formula; symmetry; theory; 1D u_rms(Cu) at 0 K [Å]; 1D u_rms(Ti) at 0 K [Å]; 1D u_rms(P) at 0 K [Å]; 1D u_rms(O) at 0 K [Å]
CuTi2O2(PO4)2; P21/c, #14; r²SCAN; 0.043; 0.039; 0.038; 0.058